Within r²SCAN+rVV10, Cs2SnICl3 (I4mm) is found to have a unit cell volume of 556.6 Å³ and a number of atoms in the cell of 14.
Within revPBE, N3 Ru1 Ta2 (P-6, #174) is found to have a unit cell volume of 69.72 Å³ and a number of formula units Z of 1.
Ca2 H4 Pd1 (I4/mmm, #139) was studied in r²SCAN0+SOC, where its unit cell volume (14 atoms) equals 174.6 Å³.
Within DFT (PBEsol), ZrPd2Si2 (Cmc21) is found to have a unit cell volume of 311.2 Å³ and a number of formula units Z of 4.
Li2Th3P4 (R-3m) was studied in r²SCAN+rVV10, where its unit-cell volume (hexagonal axes, 27 atoms) equals 608.6 Å³.
YPt2Ge (Pnma) was studied in DFT (r2SCAN), where its unit-cell volume equals 291.5 Å³ and its number of atoms in the cell equals 16.
Within DFT (r2SCAN), Bi1 Cu2 Sb1 Sr2 (C2/m, #12) is found to have a unit cell volume (24 atoms) of 645.0 Å³.
Within MACE-MPA-0 (machine-learned potential), MgSn3S4 (R-3m) is found to have a unit cell volume (hexagonal axes) of 561.6 Å³ and a number of formula units Z of 3.